Computed values

With HSE06 hybrid DFT, we obtain for trigonal TiCrSi3C5 [P3m1, no. 156] a formation energy of 0.0 eV atom⁻¹.
Calculations on rhombohedral Na2FeTeO6 [R3, no. 146] with r2SCAN+U yield an E_hull of 16 meV/atom, a theoretical density of 4.41 g/cm3 and a formation energy E_f calculated with spin–orbit coupling (SOC) of -1.553 eV atom⁻¹.
Calculations on hexagonal CaFe3Ge2 [P6_3/mmc, no. 194] with r2SCAN meta-GGA yield an intensity reflection coefficient at 450 nm of 43 %, an intensity reflection coefficient at 550 nm of 50 %, an intensity reflection coefficient at 633 nm of 55 % and an intensity reflection coefficient at 650 nm of 54 %.
With r2SCAN meta-GGA, we obtain for tetragonal Hf3VO8 [P-4m2, no. 115] a theoretical density of 9.382 g/cm3, a mean NN distance of 2.013 Å, a lattice constant a of 3.509 Å, a c-axis length of 10.27 Å and a mean distance d_avg of the 4 nearest atoms from the V site of 1.973 Å.
Calculations on orthorhombic GeAsTe [Pnna, no. 52] (at T = 600 K) with r2SCAN+rVV10 yield a lattice contribution to the thermal conductivity parallel to a of 1.6 W/m-K, a lattice thermal conductivity along [010] of 1.5 W/m-K and a κL,c of 0.30 W/m-K.
With r2SCAN meta-GGA, we obtain for monoclinic Mg6Zn5 [C2/m, no. 12] a hyperbolic window width of 0.00 eV and an absorptive part ε2 of the interband dielectric function averaged from 800 to 2500 nm of 71.
Calculations on K2AgNiBr6 [I4/m] with HSE06 hybrid DFT yield a calculated band gap of 0.1 eV.
With r2SCAN+rVV10, we obtain for monoclinic FeNb2S6 [Cm, no. 8] (Cm ordering, 67% unlike pairs) a mean atomic volume of 18 Å³ per atom.
With an independent-particle absorption spectrum (r2SCAN, shifted to HSE06's gap), we obtain for orthorhombic SrV3O9 [C222_1, no. 20] a calculated offset of the absorption edge above Eg of 0.06 eV.
Calculations on Mo on V's site in SrVO2(SeO3)F [Pbca] with r2SCAN with HSE06 band edges yield an E(0/+1) - E_VBM of 2.89 eV and an E_CBM - E(0/+1) of 1.60 eV.
With r2SCAN meta-GGA, we obtain for cubic Yb2CrH6 [Fm-3m, no. 225] a mean atomic volume of 10 Å³ per atom.
With r2SCAN+rVV10, we obtain for rhombohedral GeVTe3 [R-3, no. 148] a Ge–Ge nearest-neighbor distance of 2.39 Å, a minimum Ge–Te interatomic distance of 2.58 Å and a minimum V–Te interatomic distance of 2.80 Å.
With r2SCAN+U, we obtain for VSb3(PO4)6 [P1] an E_hull of 0.0 meV/atom, a theoretical density of 3.68 g/cm3 and a formation energy E_f calculated with spin–orbit coupling (SOC) of -2.217 eV atom⁻¹.
With r2SCAN meta-GGA, we obtain for danburite (CaSi2B2O8) a Ca RMS displacement per axis at 298 K of 0.082 Å, a Si RMS displacement per axis at 298 K of 0.059 Å, a B RMS displacement per axis at 298 K of 0.067 Å and an O RMS displacement per axis at 298 K of 0.079 Å.
Calculations on Zn2SiO5 [Imm2] with r2SCAN meta-GGA yield an electron effective mass of 0.53 m0.
Calculations on triclinic Zn(O2)Cl2 [P-1, no. 2] with r2SCAN+rVV10 yield a mean atomic volume of 19 Å³ per atom.
With WC, we obtain for trigonal Hg3ZnSe2Te2 [P3m1, no. 156] a GH of 14.66 GPa, a Hill Young's modulus EH of 39.91 GPa, an elastic tensor component C11 of 66.72 GPa, an elastic tensor component C12 of 39.74 GPa, an elastic tensor component C13 of 33.38 GPa and an elastic tensor component C33 of 86.20 GPa.
With r2SCAN meta-GGA, we obtain for tetragonal P2SeS4 [I-4, no. 82] a mean atomic volume of 25 Å³ per atom.
With r2SCAN meta-GGA, we obtain for tetragonal SrCaZnN2 [I4mm, no. 107] a rate of change of the band gap with pressure of 11.9 meV/GPa, a calculated change in band gap per unit volumetric strain of -0.91 eV, a calculated change in the smallest direct energy gap per unit volumetric strain of -0.70 eV and a bulk modulus of elasticity of 76.9 GPa.
With r2SCAN+rVV10, we obtain for Na3Ba2SrAs2P [Amm2] an E_hull of 9 meV/atom, an E_coh of 3.21 eV atom⁻¹ and a theoretical density of 4.00 g/cm3.
With r2SCAN+rVV10, we obtain for orthorhombic Sr2ZnSbAs [Cmc2_1, no. 36] a K/G of 1.69, a compressional wave velocity of 3.98 km/s, a transverse sound velocity of 2.29 km/s, a mean acoustic wave velocity of 2.54 km/s, a Debye temperature of 246 K and a κL,min of 0.50 W/m-K.
With DFT (PBEsol), we obtain for orthorhombic Cr5Sn [Cmmm, no. 65] a formation energy of 0.2 eV atom⁻¹.
With r2SCAN meta-GGA, we obtain for Zr3TiO8 [I-42m] (+0.8% biaxial strain in the (001) plane) a calculated band gap of 3.8 eV.
With r2SCAN with HSE06 band edges, we obtain for the point defect Cu_Te in monoclinic Cu10Te4S13 [Cm, no. 8] (2a site (0.21, 0, 0.53), most favorable growth conditions for the defect) a formation energy E_f of the defect with charge -2 for a Fermi level at the top of the valence band of 3.01 eV and a formation energy E_f of the defect with charge -3 for a Fermi level at the top of the valence band of 4.61 eV.
Calculations on orthorhombic RbNaPdSb2 [Cmcm, no. 63] with r2SCAN+rVV10 yield a ħω_p (intraband, unscreened) of 1.98 eV, a minimum unscreened plasma energy over polarizations of 0.37 eV, a first (lowest) plasmon energy of 9.63 eV, a solar absorptance at zero transmittance of 55 %, a luminous transmittance of a 10 nm thick film of 33 % and a hyperbolic window width of 0.26 eV.
With HSE06 hybrid DFT, we obtain for Nd3O3(PO4) [C2/m] (remark: 4f levels left out) a calculated direct band gap of 5.63 eV.
Calculations on positive charge carriers (holes) in tetragonal HoOCl [P4/nmm, no. 129] with HSE06 hybrid DFT yield a thermopower at 300 K for a doping level of 1e+18 cm⁻³ of 660 uV/K, a thermopower at 300 K for a doping level of 1e+19 cm⁻³ of 462 uV/K, a thermopower at 300 K for a doping level of 1e+20 cm⁻³ of 272 uV/K and a thermopower at 300 K for a doping level of 1e+21 cm⁻³ of 132 uV/K.
Calculations on monoclinic CsRb2CeCl6 [P2_1/c, no. 14] with r2SCAN+U yield an average Bader volume of Cs of 39.1 Å^3, an average Bader volume of Rb of 29.7 Å^3, an average Bader volume of Ce of 20.1 Å^3 and an average Bader volume of Cl of 38.5 Å^3.
With r2SCAN+rVV10, we obtain for orthorhombic NdGaTe2 [Pmc2_1, no. 26] (remark: 4f moments left out) a magnetic moment per atom of 0.0 Bohr magnetons per atom.
Calculations on monoclinic Mn2VO4 [Cm, no. 8] with r2SCAN+U shifted to the HSE06 gap yield a n(589 nm) nearly ⊥ ab of 1.96, a refractive index n at 8° from [100] (λ = 589 nm) of 2.31 and a refractive index nb at 589 nm of 2.53.
Calculations on hexagonal ZrAuAg4 [P6/mmm, no. 191] (at the lattice parameters of ZrAuZn4) with r2SCAN meta-GGA yield a lowest zone-centre optic mode frequency (negative when imaginary) of -86.46 cm^-1.
With r2SCAN meta-GGA, we obtain for tetragonal HfRhIr2 [P4/mmm, no. 123] a formation energy of -0.8 eV atom⁻¹.